cubic CsHgCl3 (space group Pm-3m) by r2SCAN+rVV10 -> cesium electric field gradient (V_zz) 0.00 ×10²¹ V/m², mercury electric field gradient (V_zz) 0.00 ×10²¹ V/m², chlorine electric field gradient (V_zz) 16.7 ×10²¹ V/m², EFG asymmetry parameter η at the Cl site 0.00, Cl quadrupolar coupling constant C_Q (absolute value) 32.9 MHz, highest ν_NQR(Cl) 16.5 MHz
CdSnPAs (space group Cc) by r²SCAN -> orientationally averaged effective hole mass (harmonic average) 0.081 m₀, largest normal-mode wavenumber at the simulation cell's Brillouin-zone center 329.2 1/cm